Within r²SCAN, Al2Mg3 (No. 213) is found to have a volume of the unit cell (Z = 4) of 391.2 Å³.